{"compound": "YMgB₅O₁₀", "space_group": "P2₁/c, no. 14", "method": "r2SCAN", "energy above the ground-state hull [meV atom⁻¹]": 0.0, "cohesive energy of the solid [eV atom⁻¹]": 6.74, "ρ [g cm⁻³]": 3.60}
{"compound": "V(PO₄)(OH)", "space_group": "C2/c, no. 15", "method": "r²SCAN+U", "energy above the ground-state hull [meV atom⁻¹]": 0.0, "ρ [g cm⁻³]": 3.30}
{"compound": "Li₄SnO₄", "space_group": "Cmcm, no. 63", "method": "r2SCAN", "energy above the ground-state hull [meV atom⁻¹]": 32, "cohesive energy of the solid [eV atom⁻¹]": 4.34, "ρ [g cm⁻³]": 3.72, "formation energy with SOC [eV atom⁻¹]": -2.011}
{"compound": "Zr₃GeO₈", "space_group": "I4̄2m, no. 121", "method": "r2SCAN", "energy above the ground-state hull [meV atom⁻¹]": 2, "cohesive energy of the solid [eV atom⁻¹]": 6.91, "ρ [g cm⁻³]": 5.97}
{"compound": "Tl₂Ba₄Cu₂HgO₁₀", "space_group": "I4/mmm, no. 139", "method": "r²SCAN+U", "energy above the ground-state hull [meV atom⁻¹]": 1, "ρ [g cm⁻³]": 7.43, "formation energy with SOC [eV atom⁻¹]": -1.758}
{"compound": "ordered Sn₀.₅Ge₀.₅Te", "space_group": "Pnma, no. 62", "method": "r²SCAN+rVV10", "energy above the ground-state hull [meV atom⁻¹]": 109, "cohesive energy of the solid [eV atom⁻¹]": 3.20, "ρ [g cm⁻³]": 5.51, "formation energy with SOC [eV atom⁻¹]": -0.059}
{"compound": "BaGd2CoO5", "space_group": "Immm", "method": "r²SCAN+U", "energy above the ground-state hull [meV atom⁻¹]": 0.0, "ρ [g cm⁻³]": 7.65}
{"compound": "RbNi₄(PO₄)₃", "space_group": "Pnnm, no. 58", "method": "r²SCAN+U", "energy above the ground-state hull [meV atom⁻¹]": 4, "ρ [g cm⁻³]": 4.19}
{"compound": "Na₂Mo₄O₁₃", "space_group": "P1̄, no. 2", "method": "r2SCAN", "energy above the ground-state hull [meV atom⁻¹]": 5, "cohesive energy of the solid [eV atom⁻¹]": 5.39, "ρ [g cm⁻³]": 4.03}
{"compound": "Mg7SBr12", "space_group": "R-3", "method": "r²SCAN+rVV10", "energy above the ground-state hull [meV atom⁻¹]": 42, "cohesive energy of the solid [eV atom⁻¹]": 3.35, "ρ [g cm⁻³]": 3.81}
{"compound": "RaSrPo₂", "space_group": "R3̄m, no. 166", "method": "r²SCAN+rVV10", "energy above the ground-state hull [meV atom⁻¹]": 13, "cohesive energy of the solid [eV atom⁻¹]": 3.87, "ρ [g cm⁻³]": 6.85, "formation energy with SOC [eV atom⁻¹]": -1.648}
{"compound": "Cs₃AuSe", "space_group": "P2₁/m, no. 11", "method": "r²SCAN+rVV10", "energy above the ground-state hull [meV atom⁻¹]": 16, "cohesive energy of the solid [eV atom⁻¹]": 2.67, "ρ [g cm⁻³]": 5.47, "formation energy with SOC [eV atom⁻¹]": -0.891}
{"compound": "LaCoB₅O₁₀", "space_group": "P2₁/c, no. 14", "method": "r²SCAN+U", "energy above the ground-state hull [meV atom⁻¹]": 0.0, "ρ [g cm⁻³]": 4.29}
{"compound": "YRhO₃", "space_group": "Pnma, no. 62", "method": "r2SCAN", "energy above the ground-state hull [meV atom⁻¹]": 0.0, "cohesive energy of the solid [eV atom⁻¹]": 6.06, "ρ [g cm⁻³]": 6.99}
{"compound": "Sr₂Cu₂ThSe₅", "space_group": "C2/m, no. 12", "method": "r²SCAN+rVV10", "energy above the ground-state hull [meV atom⁻¹]": 7, "cohesive energy of the solid [eV atom⁻¹]": 4.82, "ρ [g cm⁻³]": 6.26, "formation energy with SOC [eV atom⁻¹]": -1.615}
{"compound": "ReO2F3", "space_group": "P21/c", "method": "r²SCAN+rVV10", "energy above the ground-state hull [meV atom⁻¹]": 0.0, "cohesive energy of the solid [eV atom⁻¹]": 4.89, "ρ [g cm⁻³]": 5.81, "formation energy with SOC [eV atom⁻¹]": -2.148}